With r2SCAN meta-GGA, we obtain for ordered Hf0.5Zr0.5O2 in Cmmm, No. 65 a unit cell volume of 151.7 Å³ and a number of atoms in the cell of 12.
Calculations on HfNbGe4 in F222, No. 22 with PET-MAD-S 1.6 (machine-learned potential) yield a unit cell volume of 402.6 Å³ and a number of formula units Z of 4.